Q: What does DFT-r2SCAN give for γ-TiAl (P4/mmm)?
A: The lowest Γ-point phonon frequency excluding acoustic modes (imaginary reported as negative) is 278.9 1/cm, the ρ$_{ph}$(300 K) in the ab plane is 14.52 micro-ohm cm, the c-axis electron-phonon resistivity at 300 K is 26.32 micro-ohm cm, the electron-phonon coupling constant λ is 0.383 and the 300 K electron mean free path is 6.118 nm.
In the lab, TiAl (phase not stated) shows a resistivity of 48.5 μΩ cm (fused sample).

Q: What does r2SCAN+rVV10 give for Tl$_{2}$In$_{2}$Te$_{3}$ (thallium indium telluride) (R$\bar{3}$m) (non-spin-polarized)?
A: The ρ is 6.77 g/cm³, the E$_{coh}$ per atom is 2.86 eV/atom and the electronic DOS g(E$_{F}$) is 0.049 per eV per atom.

Task: estimate the DFT-PBEsol result for Ca$_{3}$NSb (Pm$\bar{3}$m) (+2.4% [001] uniaxial strain).
Answer: G$_{H}$ 51.35 GPa, Young's modulus (Voigt–Reuss–Hill average) 119.1 GPa, total energy per atom referenced to zero strain 4.619 meV atom⁻¹, uniaxial stress σ (positive in tension) 2.754 GPa and ν$_{H}$ 0.160

Task: estimate the r2SCAN+rVV10 result for LiScTe$_{2}$ (lithium scandium telluride) (P3m1).
Answer: ρ 4.54 g/cm³, signed distance to the hull of all other phases (positive above) 50 meV atom⁻¹ and E$_{coh}$ per atom 4.06 eV/atom

Q: What does DFT-r2SCAN give for Cs$_{2}$CrI$_{4}$ (cesium chromium iodide) (P4/mmm)?
A: The ρ is 3.68 g/cm³, the signed distance to the hull of all other phases (positive above) is 21 meV atom⁻¹ and the E$_{coh}$ per atom is 2.69 eV/atom.

Q: What does DFT-r2SCAN give for Ba$_{3}$Mg$_{4}$Cd$_{2}$As$_{6}$ (barium magnesium cadmium arsenide) (P31m)?
A: The net spin moment is 0.00 μ_B/atom.

Task: estimate the DFT-r2SCAN result for ZrSiC$_{2}$ (P3m1) (+1.2% [11$\bar{2}$0] uniaxial strain).
Answer: total energy per atom referenced to zero strain 1.169 meV atom⁻¹ and uniaxial stress σ (positive in tension) 2.347 GPa

Q: What does DFT (LDA) give for AlGa$_{2}$P$_{2}$N (I$\bar{4}$m2)?
A: The formation energy per atom is -0.38 eV/atom.

Task: estimate the DFT-r2SCAN result for Cd$_{3}$Si$_{8}$C$_{8}$ (P$\bar{3}$m1).
Answer: net spin moment 0.00 μ_B/atom

Task: estimate the DFT-PBEsol result for α-molybdenum diboride.
Answer: elastic-constant Debye temperature T$_{D}$ 758.8 K
Experiment gives MoB2 (phase not stated) a Debye temperature of 534 K (calorimetric, low temperature, acoustic modes only convention, low-temperature heat capacity).

Task: estimate the DFT-r2SCAN result for Ru2TiSi (Fm-3m).
Answer: formation energy per atom -0.97 eV/atom

Task: estimate the DFT-r2SCAN result for Cr$_{5}$NaTe$_{6}$Se$_{2}$ (C2/m).
Answer: average volume per atom 25.5 Å^3/atom